DFT results

Zr$_{2}$VGa$_{3}$ [R-3m] | r²SCAN | unit cell volume (hexagonal axes, Z = 3): 307.8 Å³ | volume per atom: 17.10 Å³
Ba$_{2}$TiS$_{2}$Se$_{2}$ [I4/mmm] | GGA-PBEsol | unit cell volume (14 atoms): 361.0 Å³
KBi$_{2}$NbO$_{6}$ [C2/m] | SevenNet-0 (machine-learned potential) | conventional cell volume (40 atoms): 656.2 Å³ | volume per atom: 16.41 Å³
PVSe$_{4}$ [P-6m2] | PBE+D3(BJ) | unit cell volume (Z = 1): 119.6 Å³ | volume per atom: 19.93 Å³
AuGa7 [Fm-3m] | GGA-PBEsol | cell volume V (32 atoms): 556.6 Å³
Cu$_{2}$ZnSnSe$_{2}$S$_{2}$ [Cmm2] | r²SCAN | volume of the conventional unit cell: 342.3 Å³ | number of atoms in the cell: 16 | volume per atom: 21.40 Å³
Ga2AlAsSb2 [P3m1] | GGA-PBE | conventional cell volume: 168.2 Å³ | number of atoms in the cell: 6 | volume per atom: 28.04 Å³
Y2MnFe3Ge4 [C222] | GGA-PBEsol | unit cell volume (Z = 2): 313.4 Å³ | volume per atom: 15.67 Å³
Zn$_{4}$SeTe$_{3}$ [I-42m] | Stillinger-Weber (force field) | cell volume (16 atoms): 430.1 Å³
bcc Fe [Im-3m] | GGA-PBE | cell volume V (2 atoms): 23.03 Å³
TiAs [Fm-3m] | GGA-PBEsol | cell volume V (Z = 4): 134.6 Å³
V$_{4}$WRu [P4/mmm] | MACE-MPA-0 (machine-learned potential) | volume of the conventional unit cell (Z = 1): 83.91 Å³
Cu$_{5}$O$_{4}$F [P6/mmm] | r²SCAN | volume of the unit cell (10 atoms): 140.7 Å³
Al4N3P [Pmm2] | PBEsol+D3(BJ) | unit cell volume (Z = 1): 96.76 Å³ | volume per atom: 12.09 Å³
Ba$_{5}$Sn$_{4}$O$_{13}$ [I4/mmm] | r²SCAN | conventional cell volume (Z = 2): 653.0 Å³
W$_{2}$S$_{3}$Te [P2/m] | MACE-MPA-0+D3(BJ) (machine-learned potential) | volume of the conventional unit cell (12 atoms): 230.9 Å³ | volume per atom: 19.24 Å³